First-principles data

[DFT (r2SCAN)] F2Fe2OSe2Sr2 (space group I4/mmm), (101) surface, top layer FeO, then Sr, from the bulk band edges: CBM depth below vacuum = 2.51 eV
[DFT (r2SCAN)] La2MgIrO6 (space group P21/c), (11-3) surface, ending in O over 3 O, from the bulk band edges: CBM depth below vacuum = 4.48 eV
[hybrid DFT (HSE06)] C18H6Ca3O12 (space group R-3), (0001) surface, top layer Ca, then 3 O, from the bulk band edges: CBM depth below vacuum = 3.84 eV
[DFT (r2SCAN)] InS5Sr2Y (space group Cmc21), (010) surface, top layer S, then In, from the bulk band edges: CBM depth below vacuum = 4.12 eV
[DFT (r2SCAN)] Mg2P2Sr (space group P-3m1), (10-11) surface, top layer Mg, then P, from the bulk band edges: CBM depth below vacuum = 2.09 eV
[hybrid DFT (HSE06)] RbLuS2 (space group R-3m), (10-14) surface, ending in S over RbLu, from the bulk band edges: CBM depth below vacuum = 1.87 eV
[hybrid DFT (HSE06)] AgGaGeO4 (space group I-4), (112) surface, top layer a half-occupied layer of O, then AgGaGe, from the bulk band edges: CBM depth below vacuum = 4.44 eV
[hybrid DFT (HSE06)] stannite-type Cu2HgSiTe4, (101) surface, top layer a half-occupied layer of Hg, then Te, from the bulk band edges: CBM depth below vacuum = 4.07 eV